crystal & symmetry & theory & remark & result \\
\hline
AgYCaSe3 & P2_1/m, #11 & r2SCAN+rVV10 & - & C44 23.8 GPa; C55 25.3 GPa; C66 37.9 GPa; C15 -7.9 GPa; C25 0.9 GPa; C35 3.0 GPa \\
BiCuOSe & P4/nmm & r2SCAN & - & C11 155 GPa; C12 64.6 GPa; C13 61.1 GPa; C33 106 GPa; C44 25.8 GPa; C66 44.0 GPa \\
Y2CuGa2 & C2/m & r2SCAN & - & C11 139 GPa; C12 48.4 GPa; C13 42.4 GPa; C22 157 GPa; C23 51.6 GPa; C33 138 GPa \\
Au6MnTi & C2/m, #12 & r2SCAN & - & C11 213 GPa; C12 138 GPa; C13 112 GPa; C22 181 GPa; C23 131 GPa; C33 210 GPa \\
Rb2Se2 & P-62m, #189 & r2SCAN+rVV10 & - & C11 29.4 GPa; C12 17.0 GPa; C13 11.4 GPa; C33 19.7 GPa; C44 10.4 GPa \\
SrAu4Ga8Si & P4mm & r2SCAN & - & C11 106 GPa; C12 67.0 GPa; C13 74.3 GPa; C33 109 GPa; C44 32.3 GPa; C66 16.4 GPa \\
AlTeS3 & P2_1/c, #14 & r2SCAN+rVV10 & - & C46 -0.5 GPa \\
Al4ZnAg3 & Pmn2_1, #31 & r2SCAN & - & C44 45.9 GPa; C55 14.8 GPa; C66 48.4 GPa \\
Ni4Cu3CaO12 & Im-3, #204 & r2SCAN+U & - & C11 322 GPa; C12 127 GPa; C44 93.7 GPa \\
Sc4PdPt2Zn & R-3m & r2SCAN & - & C11 187 GPa; C12 100 GPa; C13 90.2 GPa; C33 199 GPa; C44 29.7 GPa; C14 -14.5 GPa \\
TiNi9Al2 & P4/mmm & r2SCAN & - & C11 293 GPa; C12 159 GPa; C13 168 GPa; C33 284 GPa; C44 147 GPa; C66 144 GPa \\
Sr6S5 & C2/m & r2SCAN+rVV10 & - & C46 6.8 GPa \\
VSrOF5 & Pbcm, #57 & r2SCAN & elastically unstable & C11 65.3 GPa; C12 19.1 GPa; C13 28.0 GPa; C22 66.1 GPa; C23 41.1 GPa; C33 99.0 GPa \\
Sm7Li8Ge10 & Cmmm, #65 & r2SCAN & - & C44 56.3 GPa; C55 69.5 GPa; C66 43.0 GPa \\
IrTb6I10 & P-1, #2 & r2SCAN+rVV10 & - & C45 1.2 GPa; C46 -1.3 GPa; C56 -0.2 GPa \\
GaTa5Ge2 & I4/mcm, #140 & r2SCAN & - & C11 404 GPa; C12 105 GPa; C13 134 GPa; C33 347 GPa; C44 122 GPa; C66 126 GPa \\
PrNaO2 & I4_1/amd, #141 & r2SCAN & - & C11 187 GPa; C12 101 GPa; C13 66.1 GPa; C33 79.9 GPa; C44 46.2 GPa; C66 61.2 GPa \\
IrTeSe2 & P1, #1 & r2SCAN & - & C24 1.6 GPa; C25 1.3 GPa; C26 13.7 GPa; C34 -0.3 GPa; C35 -0.3 GPa; C36 -4.1 GPa \\
SrPdGa3 & Cmcm & r2SCAN & - & C11 125 GPa; C12 52.1 GPa; C13 53.5 GPa; C22 133 GPa; C23 46.7 GPa; C33 114 GPa \\
Ga3Rh2Mg2 & C2/m, #12 & r2SCAN & - & C44 80.3 GPa; C55 37.9 GPa; C66 49.9 GPa; C15 11.3 GPa; C25 0.9 GPa; C35 22.4 GPa \\
RhLa4Se3 & Cmmm, #65 & r2SCAN+rVV10 & - & C44 25.7 GPa; C55 57.9 GPa; C66 24.5 GPa \\
PdNb3Ta4 & P4/mmm, #123 & r2SCAN & - & C11 274 GPa; C12 168 GPa; C13 153 GPa; C33 276 GPa; C44 48.4 GPa; C66 56.0 GPa \\
Ag(C6H6N4)(PF6) & P-1 & r2SCAN+rVV10 & - & C44 10.6 GPa; C55 8.4 GPa; C66 35.3 GPa; C14 5.3 GPa; C15 0.1 GPa; C16 -36.4 GPa \\
Mg2PSe & Cmmm, #65 & r2SCAN & - & C44 42.6 GPa; C55 22.5 GPa; C66 24.5 GPa \\
caesium hydrogen sulphate & P2_1/m, #11 & r2SCAN & - & C46 -5.7 GPa \\
Sc2OCl2 & C2/m, #12 & r2SCAN+rVV10 & - & C46 -5.1 GPa \\
CsS2O4 & P2_1/c, #14 & r2SCAN & - & C46 1.5 GPa \\
Sc3S2 & R-3c, #167 & r2SCAN & - & C11 136 GPa; C12 74.3 GPa; C13 62.5 GPa; C33 153 GPa; C44 33.2 GPa; C14 -18.4 GPa \\
NiPtO4 & Cmmm & r2SCAN+U & - & C44 87.3 GPa; C55 93.1 GPa; C66 16.5 GPa \\
BaSrB12 & Fm-3m & r2SCAN & - & C11 415 GPa; C12 19.6 GPa; C44 98.1 GPa \\
pentacopper silicide & Cm, #8 & r2SCAN & - & C44 53.7 GPa; C55 68.2 GPa; C66 63.2 GPa; C15 -27.6 GPa; C25 11.1 GPa; C35 10.3 GPa \\
SrZn2GaSi & Imm2 & r2SCAN & - & C44 51.5 GPa; C55 59.0 GPa; C66 44.6 GPa \\